We ran r²SCAN with HSE06 band edges on the V(Mg) defect in MgGa4O7 (magnesium gallium oxide) (C2/c) (Δμ at the growth limit of lowest defect ΔHf) (remark: further charges may be stable) and found that its defect formation energy of the -2 charge state for EF at the valence band edge is 9.00 eV. We ran r²SCAN+U on RbPb2UBr8 (rubidium lead uranium bromide) (P2/m) and found that its main component Vzz of the EFG tensor at Rb is 1.16 ×10²¹ V/m², its (Vxx − Vyy)/Vzz at the Rb site is 0.68, its size of the Rb NMR quadrupolar coupling CQ is 3.74 MHz, its frequency of the uppermost Rb NQR line is 2.01 MHz, its main component Vzz of the EFG tensor at Pb is -7.89 ×10²¹ V/m² and its (Vxx − Vyy)/Vzz at the Pb site is 0.80. When free holes in vanadium diarsenide (VAs2) (C2/m) is calculated with r²SCAN+SOC (remark: The undoped crystal's own electrons and holes change the coefficient by 10 μV/K or more up to 10²¹ per cm³ at 300 K, up to 10²¹ at 600 K and up to 10²¹ at 900 K, and the second set's often at heavier doping and lower temperature too. Those values, of which some even have their sign reversed, hang on the overlap, and on giving electrons and holes the same relaxation time. r2SCAN can close a real gap. HSE06 gives these bands no gap), the maximum power factor divided by relaxation time at 300 K is 4.1 ×10¹⁰ W/(m K² s), the maximum power factor divided by relaxation time at 600 K is 9.1 ×10¹⁰ W/(m K² s) and the maximum power factor divided by relaxation time at 900 K is 10 ×10¹⁰ W/(m K² s). We ran DFT-r2SCAN on HfZr2Zn6 intermetallic (P6/mmm) and found that its shear modulus is 74.6 GPa, its Young's modulus (Y) is 185 GPa, its Poisson's ratio σ is 0.24, its theoretical density is 8.25 g/cc, its K is 117 GPa and its universal anisotropy factor AU is 0.32. When NaScGeBr3Cl3 (P1) is calculated with PET-MAD-S 1.6 (machine-learned potential), the min. optical phonon freq. at Γ (imag. as negative) is 35.16 cm-1. As measured, VGe2 (C40 (CrSi2 type), P6222) has a = 4.806, c = 6.634 Å (metastable, synthesized at high pressure, X-ray powder diffraction). We ran DFT-r2SCAN on vanadium digermanide (VGe2) (P6_222) (-2% (0001) biaxial strain) and found that its a-axis lattice constant is 4.681 Å, its c is 6.613 Å, its theoretical density is 7.788 g/cc, its average nearest-neighbor distance is 2.583 Å, its shortest bond length from Ge to its first coordination sphere is 2.581 Å and its maximum distance from Ge to its first-shell neighbors is 2.711 Å. We ran DFT-r2SCAN on the C(Ge)-F(i) associate in germanium (Ge) and found that its metastable trap level Et − Ev (+/0) is 0.41 eV. When Cs6Ti2O7 (cesium titanium oxide) (P2_1/c) is calculated with DFT-r2SCAN, the Bader volume averaged over Cs sites is 34.9 Å^3, the Bader volume averaged over Ti sites is 8.4 Å^3 and the Bader volume averaged over O sites is 18.9 Å^3. When Ti2Ta3W2 intermetallic (C2/m) is calculated with DFT-r2SCAN, the real part ε1 of the complex permittivity for 633 nm light is -2.5 and the imaginary permittivity ε″ at 633 nm is 19. We ran r²SCAN+U+rVV10 shifted to the HSE06 gap on RbMn2Cl5 (rubidium manganese chloride) (Cmcm) and found that its refractive index extrapolated to infinite wavelength is 1.77, its ε_inf is 3.13, its real refractive index (589 nm) is 1.80, its double refraction at long wavelengths is 0.015, its refractive-index anisotropy at 589 nm is 0.018 and its Abbe number (νd) is 40. We ran DFT-r2SCAN on LaIr2Sn2 intermetallic (I4/mmm) and found that its main component Vzz of the EFG tensor at La is 15.7 ×10²¹ V/m², its (Vxx − Vyy)/Vzz at the La site is 0.00, its size of the La NMR quadrupolar coupling CQ is 78.1 MHz, its frequency of the uppermost La NQR line is 16.7 MHz, its main component Vzz of the EFG tensor at Sn is -5.22 ×10²¹ V/m² and its (Vxx − Vyy)/Vzz at the Sn site is 0.00. In the lab, FePd3 (Pm-3m) at ambient pressure shows a band gap of 0 eV (a metal, no gap). When L12 FePd3 (at p = 7.5 GPa) is calculated with DFT-HSE06, the computed band gap is 0.00 eV. We ran DFT-r2SCAN on Ti2V2C3 (titanium vanadium carbide) (C2/m) and found that its compression modulus is 214 GPa. When a cubic CdTe(100)/trirutile ZnSb2O6(100) junction is calculated with r²SCAN+rVV10, the separation work is 0.94 J/m2, the shortest interfacial contact distance is 1.95 Å and the interface dipole barrier is -0.71 eV. We ran r²SCAN+U on Na2Ti8RuVO22 (P1) and found that its highest magnetic moment on any atom is 1.24 μ_B, its saturation magnetic polarisation Js is 0.00 T and its E(lowest non-FM order) − E(FM) is -69 meV per magnetic atom. We ran r²SCAN+rVV10 on Tl2Sr3Br8 (thallium strontium bromide) (C2/m) and found that its effective hole mass along a direction 4° from the a axis is 1.3 m0, its hole effective mass at 4° from the normal to the ab plane is 5.7 m0 and its effective hole mass parallel to b is 6.6 m0. When Sc7BiP5 (scandium bismuth phosphide) (Cmcm) is calculated with DFT-r2SCAN, the g(EF) is 0.30 per eV per atom. We ran DFT-r2SCAN on Sc4Ru3Ir intermetallic (I4/mmm) and found that its DOS at EF with SOC is 0.57 per eV per atom and its cohesive energy per atom with spin-orbit coupling (SOC) is 5.81 eV atom⁻¹. When W3Si2O13 (P-1) is calculated with r²SCAN+U, the magnetic moment is 0.00 Bohr magnetons per atom. We ran r²SCAN+rVV10 on ZnS2O6·6H2O (P-1) and found that its main component Vzz of the EFG tensor at Zn is -1.01 ×10²¹ V/m², its (Vxx − Vyy)/Vzz at the Zn site is 0.43, its size of the Zn NMR quadrupolar coupling CQ is 2.97 MHz, its frequency of the uppermost Zn NQR line is 0.861 MHz, its main component Vzz of the EFG tensor at S is -0.64 ×10²¹ V/m² and its (Vxx − Vyy)/Vzz at the S site is 0.34. We ran r²SCANh on Ba8Ca7La8Bi8CdO48 (C2/m) and found that its magnetic moment is 0.00 Bohr magnetons per atom. We ran r²SCAN+U on Fe10OF19 (Amm2) and found that its density of states effective mass for electrons is 13 m0, its effective conduction band density of states (300 K) is 1.2e+21 cm^-3, its gap to the next-higher conduction band in the same spin channel is 0.01 eV, its separation between the spin-up and spin-down conduction band minima is 2.00 eV, its effective mass of holes is 27 m0 and its mdh* is 8.5 m0. When the F(N) defect in a-Al–N–O (42.9 at.% Al, 14.3 at.% N and 42.9 at.% O) (site average) is calculated with DFT-r2SCAN (remark: the same calculation in HSE06 failed its lab check in oxides; a learned potential made the glass), the trap level Et − Ev (2+/+) is 3.09 eV, the trap level Et − Ev (+/0) is 2.27 eV, the trap level Et − Ev (0/-) is 3.88 eV and the trap level Et − Ev (2+/0) is 2.68 eV. When Hf5SSe4Te5 (P3m1) is calculated with r²SCAN+rVV10, the formation enthalpy is -1.28 eV atom⁻¹.